Compound, Space group, Case, Theory, Result
Ti2MoFe6, I41/amd, "double counting: fixed, bands: pbesol, kelvin: 600", "PBEsol+DMFT at 600 K with a fixed double counting, paramagnetic", "paramagnet's gap by DMFT 0.0 eV; mass enhancement by DMFT 2.11; electronic heat capacity coefficient γ by DMFT, per formula unit 85.0 mJ/(mol K²); paramagnet's largest lasting local moment along one axis by DMFT 0.93 μB; largest instantaneous local moment along one axis by DMFT 2.03 μB"
Ti2Nb3Te4, C2/m, "double counting: fixed, bands: pbesol, kelvin: 600", "PBEsol+DMFT at 600 K with a fixed double counting, paramagnetic", "paramagnet's gap by DMFT 0.0 eV; mass enhancement by DMFT 1.20; electronic heat capacity coefficient γ by DMFT, per formula unit 13.0 mJ/(mol K²); paramagnet's largest lasting local moment along one axis by DMFT 0.18 μB; largest instantaneous local moment along one axis by DMFT 1.75 μB"
Mn3GaC, Pm-3m, "double counting: fixed, bands: r2scan, kelvin: 600", "r²SCAN+DMFT at 600 K with a fixed double counting, paramagnetic", paramagnet's gap by DMFT 0.0 eV; instantaneous local moment by DMFT 2.76 μB
V5Se8, C2/m, "double counting: fixed, bands: pbesol, kelvin: 600", "PBEsol+DMFT at 600 K with a fixed double counting, paramagnetic", paramagnet's gap by DMFT 0.0 eV; lasting local moment by DMFT 2.19 μB; instantaneous local moment by DMFT 2.567 μB
KMn2N2, I4/mmm, "double counting: following, kelvin: 600", "r²SCAN+DMFT at 600 K, paramagnetic", paramagnet's gap by DMFT 0.0 eV
Ti2In2N, R-3m, -, "PBEsol+DMFT at 600 K with a fixed double counting, paramagnetic", "paramagnet's gap by DMFT 0.0 eV; mass enhancement by DMFT 1.18; electronic heat capacity coefficient γ by DMFT, per formula unit 8.3 mJ/(mol K²); largest instantaneous local moment along one axis by DMFT 1.57 μB; paramagnet's largest lasting local moment along one axis by DMFT 0.13 μB"
Sc3Co2Ga9, Immm, -, "r²SCAN+DMFT at 600 K with a fixed double counting, paramagnetic", "paramagnet's gap by DMFT 0.0 eV; mass enhancement by DMFT 1.27; electronic heat capacity coefficient γ by DMFT, per formula unit 17.0 mJ/(mol K²); instantaneous local moment by DMFT 1.397 μB; lasting local moment by DMFT 0.21 μB"
Ti2Mn3Ga, P63/mmc, "double counting: fixed, bands: pbesol, kelvin: 600", "PBEsol+DMFT at 600 K with a fixed double counting, paramagnetic", "paramagnet's gap by DMFT 0.0 eV; mass enhancement by DMFT 2.25; electronic heat capacity coefficient γ by DMFT, per formula unit 28.9 mJ/(mol K²); paramagnet's largest lasting local moment along one axis by DMFT 1.14 μB; largest instantaneous local moment along one axis by DMFT 2.39 μB"
SrLaNi8B2, P6/mmm, -, "PBEsol+DMFT at 600 K with a fixed double counting, paramagnetic", "paramagnet's gap by DMFT 0.0 eV; mass enhancement by DMFT 1.40; electronic heat capacity coefficient γ by DMFT, per formula unit 13.8 mJ/(mol K²); largest instantaneous local moment along one axis by DMFT 1.01 μB; paramagnet's largest lasting local moment along one axis by DMFT 0.10 μB"
Ti6InSb, Pm-3, -, "r²SCAN+DMFT at 600 K with a fixed double counting, paramagnetic", "paramagnet's gap by DMFT 0.0 eV; mass enhancement by DMFT 1.34; electronic heat capacity coefficient γ by DMFT, per formula unit 37.3 mJ/(mol K²); largest instantaneous local moment along one axis by DMFT 1.66 μB; paramagnet's largest lasting local moment along one axis by DMFT 0.30 μB"
Ti5Mn7Sn4, P-43m, "double counting: fixed, bands: r2scan, kelvin: 600", "r²SCAN+DMFT at 600 K with a fixed double counting, paramagnetic", paramagnet's gap by DMFT 0.0 eV; lasting local moment by DMFT 1.98 μB; instantaneous local moment by DMFT 2.68 μB
WRu5Si4, R-3m, "double counting: fixed, bands: pbesol, kelvin: 600", "PBEsol+DMFT at 600 K with a fixed double counting, paramagnetic", "paramagnet's gap by DMFT 0.0 eV; mass enhancement by DMFT 1.07; electronic heat capacity coefficient γ by DMFT, per formula unit 19.7 mJ/(mol K²); lasting local moment by DMFT 0.11 μB; instantaneous local moment by DMFT 1.452 μB"
LiCa6Ni3O12, R32, "double counting: fixed, kelvin: 600", "PBEsol+DMFT at 600 K with a fixed double counting, paramagnetic", paramagnet's gap by DMFT 0.3 eV; paramagnet's largest lasting local moment along one axis by DMFT 1.98 μB; largest instantaneous local moment along one axis by DMFT 2.07 μB
Fe3Se8, R-3, -, "PBEsol+DMFT at 600 K with a fixed double counting, paramagnetic", "paramagnet's gap by DMFT 0.0 eV; mass enhancement by DMFT 2.06; electronic heat capacity coefficient γ by DMFT, per formula unit 49.2 mJ/(mol K²); largest instantaneous local moment along one axis by DMFT 1.73 μB; paramagnet's largest lasting local moment along one axis by DMFT 0.76 μB"
Fe3Ge2Si, P6/mmm, "double counting: fixed, bands: pbesol, kelvin: 600", "PBEsol+DMFT at 600 K with a fixed double counting, paramagnetic", "paramagnet's gap by DMFT 0.0 eV; mass enhancement by DMFT 2.77; electronic heat capacity coefficient γ by DMFT, per formula unit 124.5 mJ/(mol K²); paramagnet's largest lasting local moment along one axis by DMFT 1.09 μB; largest instantaneous local moment along one axis by DMFT 1.96 μB"
Ni6PtGa, P4/mmm, "double counting: fixed, bands: pbesol, kelvin: 600", "PBEsol+DMFT at 600 K with a fixed double counting, paramagnetic", "paramagnet's gap by DMFT 0.0 eV; mass enhancement by DMFT 1.84; electronic heat capacity coefficient γ by DMFT, per formula unit 71.3 mJ/(mol K²); paramagnet's largest lasting local moment along one axis by DMFT 0.27 μB; largest instantaneous local moment along one axis by DMFT 1.05 μB"
Mn3GeC, Pm-3m, -, "PBEsol+DMFT at 600 K with a fixed double counting, paramagnetic", paramagnet's gap by DMFT 0.0 eV; largest instantaneous local moment along one axis by DMFT 3.03 μB; paramagnet's largest lasting local moment along one axis by DMFT 2.58 μB
BaMn4O12, Im-3m, "double counting: fixed, bands: pbesol, kelvin: 600", "PBEsol+DMFT at 600 K with a fixed double counting, paramagnetic", "paramagnet's gap by DMFT 0.0 eV; mass enhancement by DMFT 1.72; electronic heat capacity coefficient γ by DMFT, per formula unit 54.0 mJ/(mol K²); paramagnet's largest lasting local moment along one axis by DMFT 0.90 μB; largest instantaneous local moment along one axis by DMFT 2.12 μB"
NiAs-type TiS, -, "double counting: fixed, bands: pbesol, kelvin: 600", "PBEsol+DMFT at 600 K with a fixed double counting, paramagnetic", "paramagnet's gap by DMFT 0.0 eV; mass enhancement by DMFT 1.33; electronic heat capacity coefficient γ by DMFT, per formula unit 4.8 mJ/(mol K²); paramagnet's largest lasting local moment along one axis by DMFT 0.21 μB; largest instantaneous local moment along one axis by DMFT 1.63 μB"
VPd2, Cmcm, "u: 4.2, double counting: fixed, bands: pbesol, kelvin: 600", "PBEsol+DMFT at 600 K with U = 4.2 eV and a fixed double counting, paramagnetic", "paramagnet's gap by DMFT 0.0 eV; mass enhancement by DMFT 1.50; electronic heat capacity coefficient γ by DMFT, per formula unit 8.4 mJ/(mol K²); paramagnet's largest lasting local moment along one axis by DMFT 0.70 μB; largest instantaneous local moment along one axis by DMFT 2.12 μB"
Y3FeC4, Immm, "double counting: fixed, bands: pbesol, kelvin: 600", "PBEsol+DMFT at 600 K with a fixed double counting, paramagnetic", "paramagnet's gap by DMFT 0.0 eV; mass enhancement by DMFT 1.48; electronic heat capacity coefficient γ by DMFT, per formula unit 13.7 mJ/(mol K²); paramagnet's largest lasting local moment along one axis by DMFT 0.74 μB; largest instantaneous local moment along one axis by DMFT 1.93 μB"
LaCoNi4, Cmmm, "double counting: fixed, bands: pbesol, kelvin: 600", "PBEsol+DMFT at 600 K with a fixed double counting, paramagnetic", "paramagnet's gap by DMFT 0.0 eV; mass enhancement by DMFT 2.04; electronic heat capacity coefficient γ by DMFT, per formula unit 57.1 mJ/(mol K²); paramagnet's largest lasting local moment along one axis by DMFT 0.96 μB; largest instantaneous local moment along one axis by DMFT 1.63 μB"
Ti3Fe4Ge, Im-3m, "double counting: fixed, bands: pbesol, kelvin: 600", "PBEsol+DMFT at 600 K with a fixed double counting, paramagnetic", "paramagnet's gap by DMFT 0.0 eV; mass enhancement by DMFT 1.31; electronic heat capacity coefficient γ by DMFT, per formula unit 3.3 mJ/(mol K²); paramagnet's largest lasting local moment along one axis by DMFT 0.07 μB; largest instantaneous local moment along one axis by DMFT 1.66 μB"
TiNb2Fe4Al, P4/mmm, "double counting: fixed, bands: pbesol, kelvin: 600", "PBEsol+DMFT at 600 K with a fixed double counting, paramagnetic", "paramagnet's gap by DMFT 0.0 eV; mass enhancement by DMFT 1.55; electronic heat capacity coefficient γ by DMFT, per formula unit 23.4 mJ/(mol K²); paramagnet's largest lasting local moment along one axis by DMFT 0.35 μB; largest instantaneous local moment along one axis by DMFT 1.71 μB"
CoZn, P21/m, "double counting: fixed, bands: r2scan, kelvin: 600", "r²SCAN+DMFT at 600 K with a fixed double counting, paramagnetic", paramagnet's gap by DMFT 0.0 eV; paramagnet's largest lasting local moment along one axis by DMFT 0.70 μB; largest instantaneous local moment along one axis by DMFT 1.46 μB
LiWRu2, Fm-3m, -, "r²SCAN+DMFT at 600 K with a fixed double counting, paramagnetic", paramagnet's gap by DMFT 0.0 eV; mass enhancement by DMFT 1.06; lasting local moment by DMFT 0.00 μB
K2Li2Ti3Te6, R-3m, "double counting: fixed, bands: r2scan, kelvin: 600", "r²SCAN+DMFT at 600 K with a fixed double counting, paramagnetic", paramagnet's gap by DMFT 0.0 eV; paramagnet's largest lasting local moment along one axis by DMFT 1.55 μB; largest instantaneous local moment along one axis by DMFT 1.92 μB
K2SrTc2O5F2, I4/mmm, "double counting: following, kelvin: 600", "r²SCAN+DMFT at 600 K with no U on the anions, paramagnetic", paramagnet's gap by DMFT 0.0 eV; paramagnet's largest lasting local moment along one axis by DMFT 0.56 μB; largest instantaneous local moment along one axis by DMFT 1.74 μB
V9Cr3Ni4, P-42m, "double counting: fixed, bands: pbesol, kelvin: 600", "PBEsol+DMFT at 600 K with a fixed double counting, paramagnetic", "paramagnet's gap by DMFT 0.0 eV; mass enhancement by DMFT 1.50; electronic heat capacity coefficient γ by DMFT, per formula unit 127.0 mJ/(mol K²); paramagnet's largest lasting local moment along one axis by DMFT 0.87 μB; largest instantaneous local moment along one axis by DMFT 2.21 μB"
CoPd5Ge3, Amm2, "double counting: fixed, bands: r2scan, kelvin: 600", "r²SCAN+DMFT at 600 K with a fixed double counting, paramagnetic", paramagnet's gap by DMFT 0.0 eV
MnCoGa6, Cmmm, "double counting: fixed, kelvin: 600", "PBEsol+DMFT at 600 K with a fixed double counting, paramagnetic", "paramagnet's gap by DMFT 0.0 eV; mass enhancement by DMFT 1.40; electronic heat capacity coefficient γ by DMFT, per formula unit 7.1 mJ/(mol K²); lasting local moment by DMFT 0.40 μB; instantaneous local moment by DMFT 1.99 μB"
TiMnH, P4/mmm, "double counting: fixed, bands: pbesol, kelvin: 600", "PBEsol+DMFT at 600 K with a fixed double counting, paramagnetic", paramagnet's gap by DMFT 0.0 eV; paramagnet's largest lasting local moment along one axis by DMFT 2.36 μB; largest instantaneous local moment along one axis by DMFT 2.91 μB